{"compound": "RhPd3Pt4", "space_group": "#139", "method": "r2SCAN", "electrons per atom (filled shells, Rh 4d)": 8.2, "band centre from the Fermi level (filled shells, Rh 4d) [eV]": -2.65, "electrons per atom (filled shells, Pd 4d)": 9.2, "band centre from the Fermi level (filled shells, Pd 4d) [eV]": -2.91, "electrons per atom (filled shells, Pt 5d)": 8.9, "band centre from the Fermi level (filled shells, Pt 5d) [eV]": -3.30}
{"compound": "C15H13N5O", "space_group": "#2", "method": "r2SCAN+rVV10", "electrons per atom (filled shells, C 2p)": 2.7, "band centre from the valence band top (filled shells, C 2p) [eV]": -4.26, "electrons per atom (filled shells, H 1s)": 0.6, "band centre from the valence band top (filled shells, H 1s) [eV]": -5.69, "electrons per atom (filled shells, O 2p)": 4.6, "band centre from the valence band top (filled shells, O 2p) [eV]": -3.19}
{"compound": "Y4AuAl3", "space_group": "P4/mmm", "method": "r2SCAN", "electrons per atom (filled shells, Y 4d)": 2.2, "band centre from the Fermi level (filled shells, Y 4d) [eV]": -2.34, "electrons per atom (filled shells, Au 5d)": 9.6, "band centre from the Fermi level (filled shells, Au 5d) [eV]": -5.11, "electrons per atom (filled shells, Al 3p)": 2.2, "band centre from the Fermi level (filled shells, Al 3p) [eV]": -2.28}
{"compound": "TiPd3Cu", "space_group": "#63", "method": "r2SCAN", "electrons per atom (filled shells, Ti 3d)": 2.7, "band centre from the Fermi level (filled shells, Ti 3d) [eV]": -2.70, "electrons per atom (filled shells, Pd 4d)": 9.3, "band centre from the Fermi level (filled shells, Pd 4d) [eV]": -3.36, "electrons per atom (filled shells, Cu 3d)": 9.7, "band centre from the Fermi level (filled shells, Cu 3d) [eV]": -2.88}